| Formula | Symmetry | Functional | Remark | Cell volume V [Å³] | Number of formula units Z |
|---|---|---|---|---|---|
| tetragonal SnGeSeTe | P4mm | HSE12s | doubtful: the cell's symmetry or starting geometry may have kept it from a lower structure | 112.1 | 1 |